Calculated properties

CdZnSn2Sb4 [I-4, tetragonal], 300 K
functional: r²SCAN+rVV10
cubic-to-harmonic force ratio in percent at classical thermal displacements: 19
percentage share of four-phonon interactions in the scattering of heat-conducting phonons: 19
coherence contribution to lattice thermal conductivity in percent: 1

Cu7Ag [Fm-3m, cubic], 300 K
functional: r²SCAN
cubic-to-harmonic force ratio in percent at classical thermal displacements: 18
percentage share of four-phonon interactions in the scattering of heat-conducting phonons: 14

CaF2 [Fm-3m, cubic], 600 K
functional: r²SCAN
cubic-to-harmonic force ratio in percent at classical thermal displacements: 26
percentage share of four-phonon interactions in the scattering of heat-conducting phonons: 20
coherence contribution to lattice thermal conductivity in percent: 11

Ba2NbWN5 [Cmc2_1, orthorhombic], 600 K
functional: r²SCAN
cubic-to-harmonic force ratio in percent at classical thermal displacements: 21
percentage share of four-phonon interactions in the scattering of heat-conducting phonons: 12
coherence contribution to lattice thermal conductivity in percent: 17

LiNbO3-type ZnGeO3 [R3c], at 300 K
functional: r²SCAN
cubic-to-harmonic force ratio in percent at classical thermal displacements: 13
percentage share of four-phonon interactions in the scattering of heat-conducting phonons: 8
coherence contribution to lattice thermal conductivity in percent: 5

Mn7SiO12 [I4_1/acd, tetragonal], 600 K
functional: r²SCAN+U
cubic-to-harmonic force ratio in percent at classical thermal displacements: 20
percentage share of four-phonon interactions in the scattering of heat-conducting phonons: 17
coherence contribution to lattice thermal conductivity in percent: 54

Ba2CaB6O12 [R-3, rhombohedral], 300 K
functional: r²SCAN
cubic-to-harmonic force ratio in percent at classical thermal displacements: 13
percentage share of four-phonon interactions in the scattering of heat-conducting phonons: 23
coherence contribution to lattice thermal conductivity in percent: 15

MgZn3Te4 [I-42m], at 300 K
functional: r²SCAN+rVV10
cubic-to-harmonic force ratio in percent at classical thermal displacements: 22
percentage share of four-phonon interactions in the scattering of heat-conducting phonons: 21
coherence contribution to lattice thermal conductivity in percent: 1

Li8GeO6 [P6_3cm, hexagonal], 600 K
functional: r²SCAN
cubic-to-harmonic force ratio in percent at classical thermal displacements: 29
percentage share of four-phonon interactions in the scattering of heat-conducting phonons: 8
coherence contribution to lattice thermal conductivity in percent: 29

AgHg2AlTe4 [I-42m, tetragonal], 300 K
functional: r²SCAN+rVV10
cubic-to-harmonic force ratio in percent at classical thermal displacements: 25
percentage share of four-phonon interactions in the scattering of heat-conducting phonons: 40
coherence contribution to lattice thermal conductivity in percent: 18

PbCuAsO4 [P-1], at 300 K
functional: r²SCAN
cubic-to-harmonic force ratio in percent at classical thermal displacements: 17
percentage share of four-phonon interactions in the scattering of heat-conducting phonons: 14
coherence contribution to lattice thermal conductivity in percent: 10

CdCl2-type NiCl2, 300 K
functional: r²SCAN+U+rVV10
cubic-to-harmonic force ratio in percent at classical thermal displacements: 18
percentage share of four-phonon interactions in the scattering of heat-conducting phonons: 8
coherence contribution to lattice thermal conductivity in percent: 1

Ba4OI6 [P6_3mc, hexagonal], 300 K
functional: r²SCAN+rVV10
cubic-to-harmonic force ratio in percent at classical thermal displacements: 21
percentage share of four-phonon interactions in the scattering of heat-conducting phonons: 11
coherence contribution to lattice thermal conductivity in percent: 23

La3MoO6 [R-3, rhombohedral], 300 K
functional: r²SCAN+U
cubic-to-harmonic force ratio in percent at classical thermal displacements: 16
percentage share of four-phonon interactions in the scattering of heat-conducting phonons: 3
coherence contribution to lattice thermal conductivity in percent: 5

Sr2In2O5 [C2/m, monoclinic], 300 K
functional: r²SCAN
cubic-to-harmonic force ratio in percent at classical thermal displacements: 16
percentage share of four-phonon interactions in the scattering of heat-conducting phonons: 6
coherence contribution to lattice thermal conductivity in percent: 8

Ho3GaO6 [Cmc21], at 300 K
functional: r²SCAN
cubic-to-harmonic force ratio in percent at classical thermal displacements: 16
percentage share of four-phonon interactions in the scattering of heat-conducting phonons: 5
coherence contribution to lattice thermal conductivity in percent: 6